Calculated properties

formula & space group & method & remark & result \\
\hline
CsYCdTe3 & Cmcm & PET-OMat-S+D3(BJ) (machine-learned potential) & - & unit cell volume (Z = 4) 874.3 Å³; volume per atom 36.43 Å³ \\
CdP$_2$ & I4$_1$22 & DFT (PBEsol) & - & volume of the unit cell 260.5 Å³; number of formula units Z 4 \\
ZrB8 & Cm & DFT (r2SCAN) & - & cell volume V (144 atoms) 1185 Å³; volume per atom 8.230 Å³ \\
SrPtSn & P213 & DFT (PBEsol) & - & conventional cell volume 334.3 Å³; number of atoms in the cell 12 \\
Cd$_2$ZnSe$_3$ & P3m1 & DFT (PBEsol) & - & unit cell volume 157.4 Å³; number of formula units Z 1 \\
MnFe$_{11}$B$_6$ & Fmm2 & DFT (r2SCAN) & - & cell volume (Z = 4) 663.8 Å³; volume per atom 9.220 Å³ \\
PbCd$_5$Ti$_7$O$_{20}$ & P1 & DFT-LDA & - & volume of the unit cell 357.4 Å³; number of atoms in the cell 33; volume per atom 10.83 Å³ \\
scheelite-type ZrSiO$_4$ & - & rigid-ion Morse (force field) & - & cell volume 238.5 Å³; number of formula units Z 4; volume per atom 9.936 Å³ \\
MgCdSe2 & Cm & r2SCAN+rVV10 & - & unit cell volume 434.6 Å³; number of atoms in the cell 16 \\
Li2MgSiSe3S & P1 & B3LYP & - & unit-cell volume 188.6 Å³; number of formula units Z 1 \\
TiMo & Cmmm & PET-OMat-S (machine-learned potential) & - & volume of the unit cell 63.78 Å³; number of formula units Z 2 \\
Ca$_3$Ge$_9$B$_{36}$C & R3m & DFT (r2SCAN) & - & conventional cell volume (hexagonal axes, Z = 3) 1526 Å³ \\
CdCr$_2$TiO$_6$ & R3 & SevenNet-0 (machine-learned potential) & - & unit cell volume (hexagonal axes) 331.9 Å³; number of atoms in the cell 30; volume per atom 11.06 Å³ \\
RbPb2Br5 & I4/mcm & r2SCAN+rVV10 & - & volume of the conventional unit cell 1016 Å³; number of atoms in the cell 32 \\
Cd$_3$Mg$_2$ZnTe$_6$ & P31m & SevenNet-l3i5 (machine-learned potential) & - & cell volume (Z = 1) 416.4 Å³; volume per atom 34.70 Å³ \\
C6H2F4O2 & P21/c & r2SCAN+D3(BJ) & doubtful & cell volume V (28 atoms) 290.8 Å³; volume per atom 10.38 Å³ \\